With r2SCAN meta-GGA, we obtain for tetragonal Mo2VW3 in P4/mmm (on the lattice of VNb2W3) a lowest optical phonon at the zone centre (negative if imaginary) of 86.51 cm⁻¹. With r2SCAN meta-GGA, we obtain for orthorhombic AlBaPd2 in Pmmn a states at the Fermi level of 0.33 per eV per atom. With MACE-MPA-0 (machine-learned potential), we obtain for monoclinic GaInO3 in P2/m a formation energy of -1.67 eV/atom. Calculations on orthorhombic FeN4SrZr2 in Cmcm with r2SCAN meta-GGA yield a largest spin moment within a sphere of 2.79 μB.